Simulation summary

| Compound | Space group | Case | Theory | Remark | Result |
|---|---|---|---|---|---|
| MgHf3N | Cmcm | (110) surface, 6.3 Å film | DFT-r2SCAN | - | average nearest-neighbor distance 2.297 Å; extent of the slab's atomic coordinates along the surface normal 5.479 Å; min. internuclear distance 2.002 Å |
| Co2ZrSi2 | #139 | (100)-plane biaxial strain: +3%, cell clamped out of plane | DFT-r2SCAN | - | average nearest-neighbor distance 2.389 Å; min. Co–1NN distance 2.252 Å; longest center-to-vertex distance in the Co coordination polyhedron 2.277 Å |
| Co2Pb5 | #166 | keeping the Pt2Pb5 lattice | DFT-r2SCAN | - | average nearest-neighbor distance 2.873 Å; mean distance d_avg of the 8 nearest atoms from the Co site 2.893 Å |
| Hf3NbC2Si2 | #156 | (11-20) slab, d_slab = 6.4 Å | DFT-r2SCAN | - | average nearest-neighbor distance 2.184 Å; extent of the slab's atomic coordinates along the surface normal 4.933 Å; min. internuclear distance 2.028 Å |
| SrPt3In2 | #191 | keeping the SrPt3Al2 lattice | DFT-r2SCAN | - | average nearest-neighbor distance 2.675 Å; mean distance d_avg of the 6 nearest atoms from the In site 2.555 Å |
| Fe2Co2PtNi | #164 | (10-10) slab, d_slab = 14.0 Å | DFT-PBEsol | - | average nearest-neighbor distance 2.369 Å; extent of the slab's atomic coordinates along the surface normal 12.63 Å; min. internuclear distance 2.244 Å |
| IrPtAl2 | #67 | keeping the IrCuAl2 lattice | DFT-r2SCAN | - | average nearest-neighbor distance 2.532 Å; mean distance d_avg of the 12 nearest atoms from the Pt site 2.691 Å |
| B5PAs3Sb | R3m | (11-20) surface, 6.8 Å film | DFT-r2SCAN | - | average nearest-neighbor distance 2.017 Å; extent of the slab's atomic coordinates along the surface normal 6.229 Å; min. internuclear distance 1.901 Å |
| Mg5TiIr6 | - | thin (001)-oriented layer, approx. thickness: 13 Å, orientation: {110} (parent cubic basis), substitution: Cd for outermost Mg | DFT-PBEsol | - | average nearest-neighbor distance 2.611 Å; thickness between the outermost atoms 11.96 Å; distance from a substituted site to the nearest host atom in the film 2.697 Å |
| Cr2NbMoN4 | #156 | (11-20) slab, d_slab = 7.0 Å | DFT-PBEsol | - | average nearest-neighbor distance 1.974 Å; extent of the slab's atomic coordinates along the surface normal 5.579 Å; min. internuclear distance 1.849 Å |
| ordered Ga0.5Al0.5As | #164 | (11-20) slab, d_slab = 9.4 Å | DFT-r2SCAN | doubtful: the cell's symmetry or starting geometry may have kept it from a lower structure | average nearest-neighbor distance 2.536 Å; extent of the slab's atomic coordinates along the surface normal 9.469 Å; min. internuclear distance 2.359 Å |
| Ag2FeVS4 | #38 | keeping the Ag2FeSnS4 lattice | DFT-PBEsol | - | average nearest-neighbor distance 2.344 Å; mean distance d_avg of the 4 nearest atoms from the V site 2.264 Å |
| LaSbP2 | #8 | (010) slab, d_slab = 15.9 Å | DFT-r2SCAN | - | average nearest-neighbor distance 2.633 Å; extent of the slab's atomic coordinates along the surface normal 14.50 Å |
| Mg2CdN2 | #12 | keeping the Mg2ZnN2 lattice | DFT-r2SCAN | - | average nearest-neighbor distance 2.011 Å; mean distance d_avg of the 3 nearest atoms from the Cd site 2.210 Å |
| ordered Mg0.25Zn0.75Se | #156 | keeping the MgZn3S4 lattice | DFT-r2SCAN | - | average nearest-neighbor distance 2.350 Å; mean distance d_avg of the 4 nearest atoms from the Se site 2.364 Å |
| Fe4CoSi2 | #166 | keeping the Fe4CoGe2 lattice | DFT-PBEsol | - | average nearest-neighbor distance 2.418 Å; mean distance d_avg of the 14 nearest atoms from the Si site 2.625 Å |
| Ag4Co | Ibam | +1.5% uniaxial strain along [100], other dimensions held | DFT-PBEsol | - | average nearest-neighbor distance 2.592 Å; min. Ag–1NN distance 2.605 Å; longest center-to-vertex distance in the Ag coordination polyhedron 3.280 Å |
| NiAgAl | #63 | keeping the NiCuAl lattice | DFT-PBEsol | - | average nearest-neighbor distance 2.389 Å; mean distance d_avg of the 14 nearest atoms from the Ag site 2.688 Å |